Calculated properties

formula, symmetry, theory, result
PdAl2S4, Fddd, DFT-r2SCAN, volume of the conventional unit cell 1413 Å³; number of atoms in the cell 56; volume per atom 25.23 Å³
K2SiO3, P21/c, MS2, unit-cell volume 1205 Å³; number of formula units Z 12
K2NaCl3, P-3m1, MACE-MPA-0 (machine-learned potential), unit cell volume 176.1 Å³; number of formula units Z 1
tetragonal CHf₄N, "I4̄m2, #119", DFT-PBEsol, volume of the unit cell 187.9 Å³; number of atoms in the cell 12
cubic O₇Sn₂Ta₂, "Fd3̄m, #227", DFT-PBE, volume of the unit cell (88 atoms) 1234 Å³
chalcopyrite AlCuTe₂, -, r²SCAN+rVV10, cell volume V (Z = 4) 432.5 Å³; volume per atom 27.03 Å³
hexagonal CrGe₂, "P6₂22, #180", DFT-HSE06, unit cell volume 120.2 Å³; number of atoms in the cell 9; volume per atom 13.36 Å³
KNaTaCl6, P-31c, r²SCAN+rVV10, volume of the unit cell (18 atoms) 511.2 Å³; volume per atom 28.40 Å³
rhombohedral Co₄GeMn₂Sb, "R3̄m, #166", DFT (LDA), cell volume (hexagonal axes) 283.0 Å³; number of atoms in the cell 24
wurtzite MgO, P63mc, vdW-DF, volume of the conventional unit cell (Z = 2) 50.38 Å³
orthorhombic GeHfO₈SiSn, "Imm2, #44", DFT-PBEsol, volume of the conventional unit cell 251.1 Å³; number of formula units Z 2
rhombohedral Cu₃Se₂, "R32, #155", vdW-DF3-opt2, volume of the conventional unit cell (hexagonal axes) 248.8 Å³; number of atoms in the cell 15
orthorhombic Ag₃AuCa₄P₄, "Imm2, #44", DFT-PBEsol, conventional cell volume (Z = 2) 484.6 Å³; volume per atom 20.19 Å³
Sr2Ca2Mg2Sb3As, Cm, MACE-MPA-0 (machine-learned potential), cell volume V (20 atoms) 612.4 Å³
tetragonal AlNaTe₄Zn₂, "I4̄2m, #121", HISS, unit cell volume (16 atoms) 496.8 Å³; volume per atom 31.05 Å³
hexagonal Ba₃O₉SrTa₂, "P6₃/m, #176", DFT-r2SCAN, unit cell volume 495.9 Å³; number of atoms in the cell 30
cubic Ru, "Fm3̄m, #225", DFT-PBE, conventional cell volume (4 atoms) 55.81 Å³; volume per atom 13.95 Å³
cubic NiTa₃, "Pm3̄n, #223", LAK, volume of the conventional unit cell (8 atoms) 135.9 Å³; volume per atom 16.99 Å³
Nb12MoW3, I4/mmm, DFT-PBEsol, conventional cell volume (32 atoms) 540.5 Å³; volume per atom 16.89 Å³
hexagonal Ni₂Zn₃Zr, "P6/mmm, #191", DFT-PBEsol, volume of the unit cell (6 atoms) 82.74 Å³
TaNbIr, Cmmm, DFT-r2SCAN, volume of the conventional unit cell 999.6 Å³; number of atoms in the cell 60
monoclinic Al₈GaInP₁₀, "Cm, #8", DFT-PBE, conventional cell volume 854.2 Å³; number of atoms in the cell 40
rhombohedral BGa₂In₂N₅, "R3m, #160", PET-OMAD-S (machine-learned potential), "unit-cell volume (hexagonal axes, Z = 3) 357.3 Å³"
CuInTe2, P3m1, PET-OMAD-S (machine-learned potential), volume of the unit cell 118.5 Å³; number of formula units Z 1; volume per atom 29.63 Å³